crystal & symmetry & method & result \\
\hline
Sn7Ge & P-43m & DFT (PBE) & volume of the conventional unit cell 280.5 Å³; number of formula units Z 1; volume per atom 35.06 Å³ \\
Cs2Li4SrGe16Si8P24 & P4/m & r²SCAN+rVV10 & volume of the unit cell (55 atoms) 1247 Å³ \\
GaAlBi2 & Pmm2 & DFT (PBEsol) & unit cell volume 382.8 Å³; number of formula units Z 3 \\
ScP2S4Br & P4/mmm & DFT (r2SCAN) & unit cell volume 187.4 Å³; number of atoms in the cell 8 \\
LuNbO4 & P2/c & DFT (r2SCAN) & volume of the unit cell 141.9 Å³; number of formula units Z 2; volume per atom 11.83 Å³ \\
KCu3Sb5 & P6/mmm & DFT (r2SCAN) & volume of the unit cell (9 atoms) 230.9 Å³ \\
HfSi5N8 & Pm & PET-OMAD-S (machine-learned potential) & volume of the unit cell (14 atoms) 160.2 Å³; volume per atom 11.44 Å³ \\
CaMgPO4F & C2/c & DFT (PBEsol) & unit cell volume (Z = 4) 364.1 Å³; volume per atom 11.38 Å³ \\